{"formula": "tetragonal LaC2", "sg": "I4/mmm", "xc": "r2SCAN+rVV10", "magnetic moment per formula unit [μB]": 0.00}
{"formula": "CoFe8Ga3O16", "sg": "P1", "xc": "r2SCAN+U", "total spin moment per formula unit [μB]": 0.00}
{"formula": "M-GdNbO4", "xc": "DFT-PBEsol", "remark": "other calculations of this phase find no net moment", "net magnetic moment [μB/formula unit]": 7.00}
{"formula": "monoclinic CaGaAl3O7", "sg": "C2, No. 5", "xc": "DFT-HSE06", "magnetic moment [μB per formula unit]": 0.00}